First-principles data

crystal  symmetry  theory  smallest vertical gap relative to the band gap E<sub>g</sub>, both from DD-r2SCANH [eV]
Li<sub>2</sub>PbTeO<sub>6</sub>  R3, #146  DD-r²SCANH with spin-orbit coupling  0.18
La<sub>4</sub>Ga<sub>2</sub>O<sub>9</sub> cuspidine  -  DD-r²SCANH with spin-orbit coupling  0.00